compound  space group  functional  lowest optical phonon at the zone centre (negative if imaginary) [cm⁻¹]
LiK$_2$Sb  R3m  optB88-vdW  93.08